Simulation summary

formula  symmetry  method  result
1T-platinum disulfide  -  r²SCAN+rVV10  cell volume V (3 atoms) 56.11 Å³; volume per atom 18.70 Å³
La3Pt4Zn3Cd  No. 8  PBEsol  conventional cell volume 448.9 Å³; number of atoms in the cell 22
HgPd3Te4  C2/m  r²SCAN+rVV10  unit-cell volume 406.1 Å³; number of formula units Z 2
Nb2Mn3Sn  No. 194  PBEsol  volume of the conventional unit cell (12 atoms) 174.2 Å³